Simulation summary

formula	space group	functional	remark	maximum zone-center phonon frequency (no LO-TO splitting) [cm^-1]
FePd₂Al₃	P4/mmm, No. 123	MACE-MPA-0 (machine-learned potential)	without LO-TO splitting	334
Rb₂AgRhF₆	Fm-3m, No. 225	DFT (r2SCAN)	without LO-TO splitting	511